Calculated properties

tetragonal Ba₃PtO₄ (I4/mmm, tetragonal)
functional: r2SCAN meta-GGA
conventional cell volume: 291.3 Å³
number of atoms in the cell: 16

triclinic ZnCd₄S₄Se (P1, triclinic)
functional: GGA-PBEsol
cell volume V: 240.4 Å³
number of atoms in the cell: 10

monoclinic LaAlTaNbO₈ (P2, monoclinic)
functional: GGA-PBEsol
unit cell volume: 144.0 Å³
number of atoms in the cell: 12
volume per atom: 12.00 Å³

tetragonal ScPt₆Zn (P4/mmm, tetragonal)
functional: r2SCAN+SOC
cell volume V (Z = 1): 121.7 Å³

monoclinic Rb₂Pb₃O₆ (C2/m, monoclinic)
functional: r2SCAN meta-GGA
conventional cell volume: 416.0 Å³
number of formula units Z: 2

tetragonal RuIn₃ (P4₂/mnm, tetragonal)
functional: PET-OMAD-S (machine-learned potential)
unit cell volume: 352.1 Å³
number of atoms in the cell: 16

orthorhombic La₂AsTe (Cmme, orthorhombic)
functional: r2SCAN meta-GGA
volume of the unit cell: 1024 Å³
number of atoms in the cell: 32

monoclinic Cr₂O₃Cl₃ (Cc, monoclinic)
functional: r2SCAN+rVV10
conventional cell volume (Z = 4): 613.4 Å³

trigonal TlGa₄AlP₆ (P3m1, trigonal)
functional: GFN1-xTB (tight binding)
cell volume: 284.0 Å³
number of formula units Z: 1
volume per atom: 23.66 Å³

tetragonal YAg₂GaS₄ (I4̄, tetragonal)
functional: MACE-MPA-0 (machine-learned potential)
cell volume V: 396.4 Å³
number of formula units Z: 2

orthorhombic TiW (Pmmn, orthorhombic)
functional: GGA-PBEsol
unit cell volume: 63.99 Å³
number of formula units Z: 2

hexagonal Hf₃As₂S₃ (P6̄2m, hexagonal)
functional: GGA-PBEsol
unit-cell volume (8 atoms): 157.9 Å³

Ba3Sr (Fm-3m)
functional: GGA-PBEsol
unit-cell volume (16 atoms): 902.5 Å³

rock-salt GeS
functional: TPSS
unit-cell volume (8 atoms): 160.2 Å³

Fe2VS4 (Cc)
functional: r2SCAN+rVV10
volume of the conventional unit cell: 464.8 Å³
number of atoms in the cell: 28

monoclinic Ca₂Pd₂In₃ (C2/m, monoclinic)
functional: r2SCAN meta-GGA
unit-cell volume (Z = 2): 320.9 Å³